compound  space group  theory  remark  result
Sc2MnSe4  Fd-3m  PBEsol  other calculations of this phase find no net moment  net magnetic moment 5.00 μB per formula unit
Ni2Rh  Cmcm  r²SCAN  -  magnetic moment 2.69 μB/formula unit